First-principles data

* Hf5ZrAlAs2 (Amm2): PET-MAD-S 1.6 (machine-learned potential) conventional cell volume 352.2 Å³, number of atoms in the cell 18
* LaYO₂Te (I4mm, #107): SCAN+rVV10 volume of the conventional unit cell 205.4 Å³, number of formula units Z 2
* Sr₃AsSb (Pm-3m, #221): PBEsol+D3(BJ) unit cell volume 183.7 Å³, number of atoms in the cell 5
* In4AlAs3Sb2 (Imm2): DFT-HSE06 unit cell volume 596.1 Å³, number of formula units Z 2
* InGaB₄ (Immm, #71): MACE-MPA-0 (machine-learned potential) (remark: doubtful: it relaxed to a cell whose proportions differ from the given one's by over 8%) conventional cell volume 132.0 Å³, number of formula units Z 2, volume per atom 11.00 Å³
* Tb3HO4 (P-6m2): DFT-r2SCAN volume of the conventional unit cell (Z = 2) 215.8 Å³
* MnRuRh2Ga2 (Cm): DFT-HSE06 conventional cell volume 327.7 Å³, number of formula units Z 4
* VTaSiC₃ (P3m1, #156): DFT-r2SCAN volume of the unit cell (Z = 1) 71.87 Å³
* galena (PbS): DFT-PBEsol cell volume (8 atoms) 204.8 Å³
* La₄ZrZn₅ (P4/mmm, #123): DFT-r2SCAN unit cell volume 245.7 Å³, number of formula units Z 1
* Na₃Li₃CoF₈ (C2/m, #12): r²SCAN+U cell volume V (Z = 2) 325.8 Å³, volume per atom 10.86 Å³
* CdZn₂S₂Se (R3m, #160): r²SCAN+D4 unit cell volume (hexagonal axes, Z = 3) 398.2 Å³
* Hf₂InC (R3m, #160): DFT-r2SCAN unit cell volume (hexagonal axes, 12 atoms) 211.4 Å³, volume per atom 17.61 Å³
* Zr₂FeRh (Cmmm, #65): MACE-MPA-0 (machine-learned potential) unit cell volume 135.3 Å³, number of atoms in the cell 8
* La₂AgCu (P4/mmm, #123): r²SCAN+SOC unit-cell volume (Z = 1) 103.6 Å³
* ZnHgO₂ (C2/c, #15): DFT-PBEsol unit cell volume 209.7 Å³, number of atoms in the cell 16
* Rb₂NaCeF₆ (Fm-3m, #225): r²SCAN+U conventional cell volume (40 atoms) 740.4 Å³, volume per atom 18.51 Å³
* TiSiC₂ (Pm, #6): PET-OMat-S (machine-learned potential) unit cell volume 237.7 Å³, number of formula units Z 5
* PdAg₇ (Fm-3m, #225): DFT-r2SCAN conventional cell volume 541.2 Å³, number of formula units Z 4
* Gd2S3-type Y₂O₃: DFT-PBEsol volume of the unit cell 250.6 Å³, number of formula units Z 4
* Ca₆Mg₃CdAl₂ (I4mm, #107): DFT-r2SCAN unit-cell volume 686.7 Å³, number of atoms in the cell 24, volume per atom 28.61 Å³
* CePd2Ga2 (P4/nmm): PET-OMat-S (machine-learned potential) unit-cell volume (Z = 2) 194.4 Å³
* YAgPb (P-62m): DFT-r2SCAN volume of the conventional unit cell 221.4 Å³, number of atoms in the cell 9
* Sb2Se (P4/nmm): r²SCAN+D3(BJ) unit-cell volume (Z = 2) 168.9 Å³, volume per atom 28.15 Å³